DD-r2SCANH with spin-orbit coupling predicts that the strontium calcium bismuth oxide Sr2Ca2Bi2O [I4/mmm] has a calculated E_g of 1.1 eV. HSE06 gives the sodium strontium antimonide NaSrSb [P6_3/mmc] (ε_[1-100] = -0.5%, uniaxial) a calculated E_g of 0.3 eV. HSE06 predicts that ordered RuTe0.5Se1.5 [Pm] has a calculated E_g of 0.0 eV. HSE06 gives the yttrium indium neptunium oxide Y2InNpO8 [Cmmm] a calculated E_g of 2.8 eV. HSE06 predicts that HgSnTeO6 [P-31c] has a calculated E_g of 2.1 eV. r2SCAN predicts that scheelite CaWO4 (shear strain of +1.12% between the [110] and [001] directions) has a calculated E_g of 4.6 eV. DD-RSH-CAM with spin-orbit coupling gives the calcium yttrium aluminum oxide CaYAlO4 [I4mm] a calculated E_g of 6.6 eV. r2SCAN+U predicts that the barium cobalt manganese oxide Ba5Co4MnO14 [P2_1] has a calculated E_g of 0.7 eV. vdW-DF-C09 predicts that YZrPb [P4/nmm] has a calculated E_g of 0.0 eV. HSE06 gives Zn3SSeTe [Cm] (shear strain of +3.38% between the [001] and [010] directions) a calculated E_g of 2.1 eV. r2SCAN predicts that YAg2Ga2 [I4/mmm] (on the lattice of YAg2Si2) has a calculated E_g of 0.0 eV. HSE06 gives Na2AsH [I4mm] a calculated E_g of 1.7 eV.